DFT results

## BeCdZnS3 (beryllium cadmium zinc sulfide) (space group Cm, no. 8)
DFT-r2SCAN results
volume of the unit cell: 235.0 Å³
number of atoms in the cell: 12
volume per atom: 19.59 Å³

## intermetallic SrMg4 (space group Fmmm, no. 69)
DFT-r2SCAN results
volume of the conventional unit cell: 597.2 Å³
number of formula units Z: 4